Calculated properties

Task: estimate the PET-MAD-S 1.6+D3(BJ) (machine-learned potential) result for H4ScNF4 [I4/mcm].
Answer: conventional cell volume 399.2 Å³ and number of formula units Z 4

Task: estimate the PET-MAD-S 1.6 (machine-learned potential) result for ScInN2 [P4/mmm, no. 123].
Answer: conventional cell volume (4 atoms) 47.93 Å³ and volume per atom 11.98 Å³

Task: estimate the r²SCAN result for Sr2CoO3 [P42/mcm].
Answer: cell volume V 195.4 Å³ and number of atoms in the cell 12

Task: estimate the rVV10 result for Zr5Se6Te4 [P-3m1, no. 164].
Answer: volume of the conventional unit cell 421.9 Å³ and number of atoms in the cell 15

Task: estimate the HSE06+D3(BJ) result for ZrHfSe2Te2 [P2/m].
Answer: unit cell volume 156.8 Å³ and number of formula units Z 1

Q: What does PBEsol give for Cr3BeSiB4 [Imm2, no. 44]?
A: The volume of the conventional unit cell (Z = 2) is 148.0 Å³.

Task: estimate the r²SCAN result for LaZn2P2 [I4/mmm, no. 139].
Answer: volume of the unit cell (10 atoms) 188.1 Å³

Q: What does AM05 give for rock-salt ZrN [Fm-3m]?
A: The cell volume (Z = 4) is 94.19 Å³ and the volume per atom is 11.77 Å³.

Task: estimate the PET-OMat-S (machine-learned potential) result for Mg4SnSe4Te [R3m, no. 160].
Answer: unit cell volume (hexagonal axes) 700.6 Å³ and number of formula units Z 3

Task: estimate the LDA result for WCu [P4/nmm, no. 129].
Answer: volume of the unit cell (4 atoms) 53.86 Å³ and volume per atom 13.46 Å³

Q: What does r²SCAN give for MoN [F-43m, no. 216]?
A: The unit cell volume (Z = 4) is 99.48 Å³.

Task: estimate the r²SCAN result for Sr2SbNO3 [Cmcm, no. 63].
Answer: cell volume V (Z = 4) 411.5 Å³